Simulation summary

Formula; Symmetry; Theory; Remark; Result
Ca₂AuSb; I4/mmm, tetragonal; DFT-r2SCAN; -; cell volume (Z = 2) 210.1 Å³
Sc₂RuAl; Fm3̄m, cubic; DFT-PBE; -; "cell volume 286.2 Å³; number of formula units Z 4"
SrCaPdGa; Amm2, orthorhombic; DFT-PBEsol; -; "cell volume 213.2 Å³; number of formula units Z 2; volume per atom 26.65 Å³"
Li₃Ge; Fm3̄m, cubic; DFT-PBEsol; doubtful; cell volume (Z = 4) 233.6 Å³
CaCu₂Al; R3̄m, rhombohedral; DFT-r2SCAN; -; cell volume (hexagonal axes, Z = 3) 231.1 Å³
indium nitride; F4̄3m, cubic; PET-OMat-S+D3(BJ) (machine-learned potential); -; "cell volume 126.1 Å³; number of formula units Z 4"
BiTiAl₂O₆; R3, rhombohedral; PET-OMat-S (machine-learned potential); -; "cell volume (hexagonal axes) 318.7 Å³; number of atoms in the cell 30; volume per atom 10.62 Å³"
Ca2MgTaO6; P21/c; DFT-r2SCAN; -; "cell volume 239.2 Å³; number of atoms in the cell 20"
palladium tetrafluoride; Fdd2, orthorhombic; r²SCAN+D3(BJ)-ATM; -; "cell volume 492.2 Å³; number of atoms in the cell 40"
LaRhTe; Pnma, orthorhombic; DFT-PBE; -; cell volume (Z = 4) 298.0 Å³
TiGeO₄; C2/m, monoclinic; rigid-ion Morse (force field); -; "cell volume 259.0 Å³; number of atoms in the cell 24; volume per atom 10.79 Å³"
B6AsN5; P31m; DFT-PBEsol; -; "cell volume (12 atoms) 84.24 Å³; volume per atom 7.020 Å³"